Compound; Space group; Functional; r2SCAN spin Hall conductivity with spin polarization parallel to the spin current [ħ/e S/cm]; σSH (r2SCAN) [ħ/e S/cm]
trigonal OsPt₂; P-3m1, trigonal; r²SCAN, intrinsic part, bands filled at 300 K; 226; 585
tetragonal BaNb₄O₆; P4/mmm, tetragonal; r²SCAN, intrinsic part, bands filled at 300 K; 4; -57